dihafnium sulfide in P$\bar{3}$m1, (11$\bar{2}$0) facet, 6.8 Å thick by HSE06 => density of states N(E) averaged over approximately E$_F$ ± 0.2 eV 0.389 states/eV per atom
CaY$_2$Rh$_3$ in P4/mmm by r2SCAN => 400–700 nm absorption cross section per volume of a sphere in water in the small-particle limit 27 μm²/μm³, 700–1350 nm absorption cross section per volume of a sphere in water in the small-particle limit 5.9 μm²/μm³
Ru$_3$B in Cmcm by r2SCAN => V$_{zz}$(B) -0.33 ×10²¹ V/m², B-site field-gradient asymmetry parameter 0.62, absolute value of eQV_zz/h at the boron nucleus 0.320 MHz, frequency of the uppermost B NQR line 0.170 MHz
LaCrGe$_3$ in P6$_3$/mmc by r2SCAN => average interband contribution to Im(ε) in the 800–2500 nm range 25
La2NiSi in Amm2 by phonons alone in r²SCAN, at 300 K => r2SCAN electron mean free path at 300 K, including any spin-orbit correction 3.0 nm, intrinsic (phonon-limited) resistivity ρ at 300 K 240.00 μΩ-cm
SrRh$_3$Cu$_2$ in P6/mmm by r2SCAN => hyperbolic spectral bandwidth Δ(ħω) 0.00 eV, average interband contribution to Im(ε) in the 800–2500 nm range 56
Ba$_3$MnUS$_6$ in R$\bar{3}$c, at a temperature of 300 K by r²SCAN+rVV10 => 50% quantile of the κ$_L$-weighted phonon frequency distribution 35 cm-1, 90% quantile of the κ$_L$-weighted phonon frequency distribution 108 cm-1
CsGd$_2$Ag$_3$Se$_5$ in Cmcm by r²SCAN+rVV10 => Cs-projected mean phonon frequency 63 cm-1, Ag-projected mean phonon frequency 80 cm-1, Gd-projected mean phonon frequency 98 cm-1, Se-projected mean phonon frequency 139 cm-1
cubic TiIr$_3$(100)/t-HfO$_2$(001) interface by r²SCAN+rVV10 => closest atomic contact across the interface 1.93 Å, interface dipole potential step ΔV 0.72 eV
Sr$_2$ZnAsN in P2$_1$/m by r²SCAN shifted to the HSE06 gap => calculated offset of the absorption onset above the band gap 0.29 eV, photon energy hν at the 10 per micron onset of direct absorption 2.48 eV, coefficient of direct absorption for 589 nm light 2.3 per μm, limiting efficiency of a 0.5-micrometre-thick solar cell based on the direct absorption spectrum 23.9 %
FeSi-type ruthenium monosilicide in P2$_1$3, +1.6% uniaxial deformation along [110] by PET-OMAD-S (machine-learned potential) => energy difference ΔE with respect to the unstrained lattice 2.335 meV per atom, axial stress under uniaxial loading (tensile positive) 3.692 GPa
CdTl2SnPo4 in I-42m by r²SCAN+rVV10 shifted to the HSE06 gap => calculated offset of the absorption onset above the band gap 0.55 eV, photon energy hν at the 10 per micron onset of direct absorption 1.40 eV, coefficient of direct absorption for 589 nm light 41 per μm, limiting efficiency of a 0.5-micrometre-thick solar cell based on the direct absorption spectrum 3.7 %
Y$_3$GeS$_2$ in Immm by r2SCAN => average atomic basin volume of yttrium from Bader analysis 15.6 Å3, average atomic basin volume of germanium from Bader analysis 33.2 Å3, average atomic basin volume of sulfur from Bader analysis 28.2 Å3
Au$_2$GeO$_3$ in Cmc2$_1$ by r2SCAN => volume per atom 17 A^3/atom
Ru$_3$Se$_5$F$_2$ in Pca2$_1$ by r²SCAN+rVV10 => magnetization M 0.0 Bohr magnetons per atom
ordered W$_{0.5}$Mo$_{0.5}$Se$_2$ in Cmm2, electrons in the conduction band by HSE06+SOC => Seebeck coefficient α for a doping density of 1e+18/cm³ at 900 K -732 uV/K, Seebeck coefficient α for a doping density of 1e+19/cm³ at 900 K -534 uV/K, Seebeck coefficient α for a doping density of 1e+20/cm³ at 900 K -340 uV/K, Seebeck coefficient α for a doping density of 1e+21/cm³ at 900 K -166 uV/K